Simulation summary

Crystal, Space group, Method, Result
Al3GaP3Sb, #38, BEEF-vdW, min. optical phonon freq. at Γ (imag. as negative) 66.46 cm⁻¹
L12 IrMn3, #221, r²SCAN+D4, atomic volume 13.8 Å³ per atom